ordered Sn$_{0.5}$Ge$_{0.5}$Se$_{2}$ (#12); r²SCAN+D3(BJ); min. optical phonon freq. at Γ (imag. as negative) 70.04 cm⁻¹
Ge$_{2}$N$_{2}$O (#44), under biaxial strain of -1% in the (100) plane; DFT-PBEsol; min. optical phonon freq. at Γ (imag. as negative) 182.7 cm⁻¹; ε$_{∞}$ (isotropic average) 4.172; n$_{∞}$ (orientational average) 2.043; vs experimental value: Ge2N2O (phase not stated): refractive index 1.8 (film, GeO2 layer nitrided by long ammonia anneal)